[r²SCAN+rVV10 shifted to the HSE06 gap] Li4Sm3DyTe8 [R-3m]: static refractive index n(0) = 2.80, high-frequency dielectric constant = 7.85, refractive index at 589 nm = 3.26, long-wavelength birefringence = 0.130, birefringence (λ = 589 nm) = 0.268, direct optical absorption onset E_onset at 1 μm⁻¹ = 2.64 eV
[r²SCAN shifted to the HSE06 gap] zirconium nitride fluoride (ZrNF) [P21/c]: static refractive index n(0) = 2.30, high-frequency dielectric constant = 5.31, refractive index at 589 nm = 2.40, long-wavelength birefringence = 0.451, birefringence (λ = 589 nm) = 0.541, Vd = 17
[r²SCAN+rVV10 shifted to the HSE06 gap] C10H12F6O6 [P21/c]: static refractive index n(0) = 1.52, high-frequency dielectric constant = 2.31, refractive index at 589 nm = 1.53, long-wavelength birefringence = 0.088, birefringence (λ = 589 nm) = 0.091, Vd = 78
[r²SCAN shifted to the HSE06 gap] copper(II) molybdate (CuMoO4) [Cmcm]: static refractive index n(0) = 2.04, high-frequency dielectric constant = 4.17, refractive index at 589 nm = 2.09, long-wavelength birefringence = 0.099, birefringence (λ = 589 nm) = 0.109, Vd = 31
[r²SCAN shifted to the HSE06 gap] SrAu2S4 [I41/a]: static refractive index n(0) = 2.89, high-frequency dielectric constant = 8.37, refractive index at 589 nm = 3.65, long-wavelength birefringence = 0.534, birefringence (λ = 589 nm) = 0.941, direct optical absorption onset E_onset at 1 μm⁻¹ = 1.96 eV
[r²SCAN shifted to the HSE06 gap] SrPtP2O7 [Imma]: static refractive index n(0) = 1.81, high-frequency dielectric constant = 3.27, refractive index at 589 nm = 1.85, long-wavelength birefringence = 0.124, birefringence (λ = 589 nm) = 0.167, direct optical absorption onset E_onset at 1 μm⁻¹ = 4.40 eV
[r²SCAN+rVV10 shifted to the HSE06 gap] C2H2BF3IN [P21/c]: static refractive index n(0) = 1.67, high-frequency dielectric constant = 2.80, refractive index at 589 nm = 1.70, long-wavelength birefringence = 0.212, birefringence (λ = 589 nm) = 0.233, Vd = 33
[r²SCAN+rVV10 shifted to the HSE06 gap] C3H3AgN2O3S [P21/c]: static refractive index n(0) = 1.77, high-frequency dielectric constant = 3.15, refractive index at 589 nm = 1.80, long-wavelength birefringence = 0.179, birefringence (λ = 589 nm) = 0.193, Vd = 42
[r²SCAN+U shifted to the HSE06 gap] Ca4Al3CrSiBO14 [P1]: static refractive index n(0) = 1.71, high-frequency dielectric constant = 2.93, refractive index at 589 nm = 1.73, long-wavelength birefringence = 0.045, birefringence (λ = 589 nm) = 0.050, Vd = 47
[r²SCAN shifted to the HSE06 gap] CaAl3AmO7 [P21]: static refractive index n(0) = 1.71, high-frequency dielectric constant = 2.91, refractive index at 589 nm = 1.73, long-wavelength birefringence = 0.023, birefringence (λ = 589 nm) = 0.033, Vd = 47
[r²SCAN+rVV10 shifted to the HSE06 gap] C10H6O4 [P21/c]: static refractive index n(0) = 1.99, high-frequency dielectric constant = 3.95, refractive index at 589 nm = 2.30, long-wavelength birefringence = 0.789, birefringence (λ = 589 nm) = 1.395, direct optical absorption onset E_onset at 1 μm⁻¹ = 2.54 eV
[r²SCAN+U+rVV10 shifted to the HSE06 gap] WBr3Cl [P-1]: static refractive index n(0) = 2.34, high-frequency dielectric constant = 5.47, refractive index at 589 nm = 2.56, long-wavelength birefringence = 0.562, birefringence (λ = 589 nm) = 0.766, direct optical absorption onset E_onset at 1 μm⁻¹ = 1.24 eV
[r²SCAN+U shifted to the HSE06 gap] GeV2O4F2 [Pnma]: static refractive index n(0) = 1.85, high-frequency dielectric constant = 3.42, refractive index at 589 nm = 1.89, long-wavelength birefringence = 0.025, birefringence (λ = 589 nm) = 0.023, Vd = 26
[r²SCAN shifted to the HSE06 gap] lithium strontium aluminum fluoride (LiSrAlF6) [P21/c]: static refractive index n(0) = 1.41, high-frequency dielectric constant = 1.99, refractive index at 589 nm = 1.42, long-wavelength birefringence = 0.008, birefringence (λ = 589 nm) = 0.008, Vd = 130; vs experiment: LiSrAlF6 (P-31c): refractive index = 1.41 (single crystal, Cr-doped)
[r²SCAN+rVV10 shifted to the HSE06 gap] K4TlCl5 [I4/m]: static refractive index n(0) = 1.67, high-frequency dielectric constant = 2.80, refractive index at 589 nm = 1.70, long-wavelength birefringence = 0.022, birefringence (λ = 589 nm) = 0.029, Vd = 30
[r²SCAN+U shifted to the HSE06 gap] Y4Mo4O11 [Pbam]: static refractive index n(0) = 2.70, high-frequency dielectric constant = 7.27, refractive index at 589 nm = 2.83, long-wavelength birefringence = 0.087, birefringence (λ = 589 nm) = 0.246, direct optical absorption onset E_onset at 1 μm⁻¹ = 1.03 eV